First-principles data

| Formula | Space group | System | Method | Remark | Azimuthally averaged tensile surface stress [N/m] |
|---|---|---|---|---|---|
| Sr2PtSbO6 | C2/m | (100) face, Sr-terminated, with O beneath | r2SCAN | The ionisation energy lies outside the usual range, so it may be wrong | -0.8 |
| CaIrSn2 | Cmcm | (100) face, CaIrSn2-terminated, with CaIrSn2 beneath | r2SCAN | - | 1.8 |
| Sc6Al2O | Fm-3m | (111) face, terminated by half a layer of O, with Sc3Al beneath | r2SCAN | - | 0.2 |
| thallous arsenate | P6_3 | (13-40) face, terminated by half a layer of Tl2O2, with 2 Tl, AsO3, half a layer of Tl2O2 and 2 Tl beneath | r2SCAN | - | 0.1 |
| GdAl3 | R-3m | (10-11) surface, ending in half a plane of GdAl over Gd | r2SCAN | - | 1.4 |
| Sr8N4S | F-43m | (100) face, terminated by 2 Sr, with 2 N beneath | r2SCAN+rVV10 | - | 1.0 |
| SmAu3Al7 | R-3c | (0001) surface, ending in half a plane of Sm over 3 Al | r2SCAN | - | 1.2 |
| Na2Mn(NH2)4 | P21/c | (010) surface, ending in half a plane of H over H, H, N, H, N, Na, H, Mn, N, NaH, H, N, H, H, N, H, NaH, N, Mn, H, Na, N, H, N, H, H, 2 H and H | r2SCAN | - | 0.3 |